r2SCAN+rVV10 run on BaCd2Pb2 (I4/mmm) finished: volume of the conventional unit cell (Z = 2) = 309.3 Å³